{"compound": "rhombohedral calcium subnitride", "space_group": "R-3m, No. 166", "method": "phonons alone in r2SCAN, at 300 K", "electron MFP at 300 K (r²SCAN, incl. SOC correction if any) [nm]": 34.1, "intrinsic (phonon-limited) resistivity ρe-ph at T = 300 K (r²SCAN plus SOC correction, if any) [μΩ·cm]": 9.83}
{"compound": "hexagonal ZnTi₃N₂", "space_group": "P6₃/mmc, No. 194", "method": "phonons alone in r2SCAN, at 300 K", "electron MFP at 300 K (r²SCAN, incl. SOC correction if any) [nm]": 5.6, "intrinsic (phonon-limited) resistivity ρe-ph at T = 300 K (r²SCAN plus SOC correction, if any) [μΩ·cm]": 49.89}